Computed values

Within r2SCAN+rVV10, PAt3O4 (space group P-1) is found to have a unit cell volume of 1489 Å³, a number of atoms in the cell of 64 and a volume per atom of 23.27 Å³.

monoclinic Ga3Al2AsSb4 (space group No. 8) was studied in DFT (PBEsol), where its cell volume V equals 551.4 Å³, its number of formula units Z equals 2 and its volume per atom equals 27.57 Å³.

BaCaZrTiO6 (space group F-43m) was studied in SevenNet-l3i5+D3(BJ) (machine-learned potential), where its unit cell volume equals 535.4 Å³, its number of formula units Z equals 4 and its volume per atom equals 13.39 Å³.

Within DFT (PBEsol), PdAgCuS4 (space group Imma) is found to have a unit cell volume (28 atoms) of 504.2 Å³.